With PBEsol, we obtain for gamma-WO3 ((001) plane strained biaxially by +1.6%) (remark: doubtful) a hole conductivity effective mass (directional harmonic mean) of 1.766 m₀.